First-principles data

We ran DFT-HSE06 on a (100)-oriented surface of tetragonal LaRh$_{4}$Ge$_{2}$ (lanthanum rhodium germanide) in P4$_{2}$/mnm (11.6 Å film) (remark: doubtful: it includes the strain energy of another functional's geometry) and found that its E$_{surf}$ is 1.78 J m⁻².

When tetragonal Mn-Cu compound MnCu$_{2}$ (103) in P4/nmm is calculated with DFT-r2SCAN, the E$_{surf}$ is 1.70 J m⁻².

We ran DFT-r2SCAN on a (0001)-oriented surface of rhombohedral Sc$_{2}$BiSe (scandium bismuth selenide) in R$\bar{3}$m (outermost layer a half-occupied layer of Se, subsurface Sc) and found that its E$_{surf}$ is 1.05 J m⁻².

When rhombohedral Bi$_{6}$TeO$_{12}$ (11$\bar{2}$0) in R$\bar{3}$ (outermost layer Bi, subsurface O and O) is calculated with DFT-r2SCAN, the E$_{surf}$ is 0.28 J m⁻².

When hexagonal Nd-Ga compound NdGa$_{2}$ (10$\bar{1}$1) in P6/mmm (outermost layer Ga, subsurface Nd) is calculated with DFT-r2SCAN, the E$_{surf}$ is 1.10 J m⁻².

We ran DFT-r2SCAN on tetragonal Sr-Mg-Zn-Sn compound Sr$_{2}$MgZn$_{4}$Sn$_{3}$ (112) in P$\bar{4}$m2 (outermost layer ZnSn, subsurface Sr$_{2}$MgZn$_{2}$Sn) and found that its E$_{surf}$ is 0.69 J m⁻².

When a (100)-oriented surface of tetragonal PbAc$_{4}$Te$_{3}$ (lead actinium telluride) in I4/mmm is calculated with r2SCAN+rVV10, the E$_{surf}$ is 0.61 J m⁻².

We ran r2SCAN+rVV10 on tetragonal Tl$_{2}$SnTeSe$_{4}$ (110) in I4/mcm (remark: may be polar) and found that its E$_{surf}$ is 0.46 J m⁻².